DFT results

At the r2SCAN+rVV10 level, monoclinic KAgSbSe3 [P2_1/m, #11] shows a cell volume of 326.8 Å³ and a number of atoms in the cell of 12.
According to PET-MAD-S 1.6 (machine-learned potential), trigonal BeZn3Se3Te [P3m1, #156] has a unit-cell volume (8 atoms) of 182.3 Å³.
At the PET-MAD-S 1.6 (machine-learned potential) level, monoclinic Na2CO3 [C2/m, #12] shows a cell volume of 268.8 Å³ and a number of atoms in the cell of 24.
According to rVV10, trigonal Ti2S3Te [P3m1, #156] has a conventional cell volume (6 atoms) of 129.7 Å³.
According to DFT (r2SCAN), monoclinic AlVBPO8 [P2, #3] has a cell volume of 165.0 Å³ and a number of formula units Z of 1.
At the DFT (PBE) level, tetragonal Zr2CN [P4/mmm, #123] shows a unit cell volume of 50.06 Å³ and a number of atoms in the cell of 4.
According to r2SCAN+rVV10, orthorhombic K2SbO2(PO4) [Pnma, #62] has a conventional cell volume of 599.6 Å³ and a number of formula units Z of 4.
At the DFT (PBEsol) level, tetragonal Pb2ZrTiO6 [I4/m, #87] shows a unit-cell volume (20 atoms) of 259.6 Å³.
At the DFT (PBE) level, rhombohedral LiScF4 [R-3m, #166] shows a unit cell volume (hexagonal axes) of 207.0 Å³ and a number of formula units Z of 3.
At the DFT (r2SCAN) level, hexagonal AcGaGe [P-6m2, #187] shows a unit cell volume of 76.41 Å³ and a number of formula units Z of 1.
At the r2SCAN+U level, rhombohedral CuVCl3 [R-3c, #167] shows a unit cell volume (hexagonal axes) of 603.0 Å³ and a number of formula units Z of 6.
At the DFT (r2SCAN) level, YFe2Ge2 [I4/mmm] shows a unit cell volume (10 atoms) of 166.9 Å³ and a volume per atom of 16.69 Å³.
At the DFT (r2SCAN) level, monoclinic Ti5NbC6 [C2/m, #12] shows a unit cell volume (24 atoms) of 247.9 Å³.
At the DFT (PBE) level, trigonal CaMn2PAs [P3m1, #156] shows a unit cell volume (Z = 1) of 98.94 Å³.
According to DFT (r2SCAN), trigonal CrCdInF6 [P312, #149] has a unit cell volume of 154.3 Å³, a number of formula units Z of 1 and a volume per atom of 17.15 Å³.
According to DFT (r2SCAN), cubic AgSbF6 [Fm-3m, #225] has a cell volume V (32 atoms) of 638.2 Å³.
According to MS1, ZrRu3B [Pm-3m] has a unit cell volume (Z = 1) of 68.79 Å³.
According to DFT (PBE), orthorhombic SrPbO3 [Cmcm, #63] has a volume of the unit cell of 299.8 Å³ and a number of formula units Z of 4.
At the PET-OMAD-S (machine-learned potential) level, tetragonal SrAgAl6 [P4/mmm, #123] shows a unit cell volume of 163.6 Å³, a number of formula units Z of 1 and a volume per atom of 20.46 Å³.
According to DFT (PBEsol), orthorhombic La2NiZn2 [Cmcm, #63] has a volume of the unit cell (Z = 4) of 436.8 Å³.
According to PET-OMat-S (machine-learned potential), Ti2NbSn [P4/mmm] has a unit-cell volume (4 atoms) of 73.66 Å³.
According to PBEsol+D3, orthorhombic Zn3CdS4 [Amm2, #38] has a cell volume of 342.3 Å³, a number of formula units Z of 2 and a volume per atom of 21.39 Å³.
At the MACE-MPA-0 (machine-learned potential) level, tetragonal HfSnO4 [P-4m2, #115] shows a volume of the conventional unit cell (Z = 1) of 69.03 Å³.
According to PET-OMat-S (machine-learned potential), tetragonal Y3Hg2Ga [P4/mmm, #123] has a unit cell volume (6 atoms) of 149.2 Å³.
At the mBEEF level, rhombohedral YScAl2O6 [R-3, #148] shows a unit-cell volume (hexagonal axes, 30 atoms) of 354.2 Å³ and a volume per atom of 11.81 Å³.
According to hybrid DFT (HSE06), orthorhombic MgAgPdZn [Pmmm, #47] (remark: doubtful: it relaxed to a cell whose proportions differ from the given one's by over 8%) has a cell volume (4 atoms) of 63.81 Å³.
According to PET-OMAD-S+D3(BJ) (machine-learned potential), cubic Cu2Se [Pn-3m, #224] has a unit-cell volume (6 atoms) of 131.3 Å³.
At the r2SCAN+rVV10 level, Li4CdIn3 [Im-3m] shows a volume of the unit cell (Z = 2) of 294.2 Å³.
According to DFT (PBEsol), monoclinic ScSbO3 [C2/m, #12] has a unit cell volume of 273.2 Å³ and a number of formula units Z of 4.
At the DFT (LDA) level, orthorhombic CsC [Immm, #71] shows a unit cell volume of 251.8 Å³ and a number of atoms in the cell of 8.
According to PET-MAD-S 1.6 (machine-learned potential), In5As4Sb [I-4m2] has a cell volume of 592.6 Å³, a number of formula units Z of 2 and a volume per atom of 29.63 Å³.
According to hybrid DFT (HSE06), tetragonal CGe2Si5 [I-42m, #121] has a unit-cell volume (16 atoms) of 281.8 Å³.